Simulation summary

fcc Ni / LDA / volume of the unit cell (4 atoms): 40.07 Å³ / volume per atom: 10.02 Å³
NaCaTa<sub>2</sub>N<sub>4</sub> (P2/m) / PBEsol / unit cell volume: 93.74 Å³ / number of atoms in the cell: 8
NaYSeTe (R3m) / LDA / unit cell volume (hexagonal axes, Z = 3): 320.5 Å³
OsB (I41md) / r2SCAN / cell volume: 82.96 Å³ / number of atoms in the cell: 8 / volume per atom: 10.37 Å³
PtGe (P6<sub>3</sub>/mmc) / PBEsol / volume of the conventional unit cell: 67.75 Å³ / number of formula units Z: 2
Hf<sub>2</sub>Zr<sub>2</sub>B<sub>2</sub>Cl<sub>3</sub> (R3m) / optB86b-vdW / unit cell volume (hexagonal axes, 27 atoms): 481.7 Å³ / volume per atom: 17.84 Å³
half-Heusler LiAlSn (F-43m) / revTPSS / unit-cell volume: 263.6 Å³ / number of formula units Z: 4
In5GaP4Sb2 (P3m1) / r2SCAN / unit cell volume: 333.4 Å³ / number of atoms in the cell: 12
Lu<sub>11</sub>Y<sub>5</sub>O<sub>24</sub> (C2) / r2SCAN / unit cell volume: 1136 Å³ / number of atoms in the cell: 80
Ti<sub>2</sub>ZrS<sub>6</sub> (P-3m1) / LDA / conventional cell volume: 167.2 Å³ / number of formula units Z: 1
TbOsB<sub>2</sub> (Pnma) / r2SCAN / conventional cell volume (16 atoms): 200.0 Å³
Y<sub>3</sub>CoZn<sub>2</sub> (P4/mmm) / PBEsol / cell volume (6 atoms): 123.1 Å³
LiAuI<sub>2</sub> (P4<sub>2</sub>22) / r²SCAN+rVV10 / volume of the conventional unit cell: 263.7 Å³ / number of formula units Z: 2 / volume per atom: 32.96 Å³
rutile MgF2 (P42/mnm) / revTPSS / unit cell volume (6 atoms): 66.42 Å³
Ac<sub>3</sub>NiGa<sub>2</sub>O<sub>9</sub> (P-3m1) / r²SCAN+U / unit-cell volume (15 atoms): 182.7 Å³
CoRhAs<sub>2</sub> (P2<sub>1</sub>/m) / mBEEF / volume of the unit cell (8 atoms): 111.2 Å³